{"compound": "Ag3Ga3Zn2", "space_group": "P-1", "method": "DFT (r2SCAN)", "elastic constant (C45) [GPa]": 10.8, "elastic constant (C46) [GPa]": -4.1, "elastic constant (C56) [GPa]": -7.0}
{"compound": "Ba2GaZn", "space_group": "R3m", "method": "r2SCAN+rVV10", "elastic constant (C11) [GPa]": 35.9, "elastic constant (C12) [GPa]": 9.7, "elastic constant (C13) [GPa]": 10.0, "elastic constant (C33) [GPa]": 20.3, "elastic constant (C44) [GPa]": 0.6, "elastic constant (C14) [GPa]": 1.7}
{"compound": "Al3Cu3ScZr2", "space_group": "Amm2", "method": "DFT (r2SCAN)", "elastic constant (C44) [GPa]": 67.2, "elastic constant (C55) [GPa]": 101, "elastic constant (C66) [GPa]": 101}
{"compound": "α-O4TeV", "method": "r2SCAN+U", "elastic constant (C44) [GPa]": 56.3, "elastic constant (C55) [GPa]": 60.4, "elastic constant (C66) [GPa]": 49.3, "elastic constant (C15) [GPa]": -4.3, "elastic constant (C25) [GPa]": 8.2, "elastic constant (C35) [GPa]": -15.5}